DFT-PBEsol gives orthorhombic NaO₄Cl (No. 63) a volume of the conventional unit cell of 328.5 Å³ and a number of atoms in the cell of 24.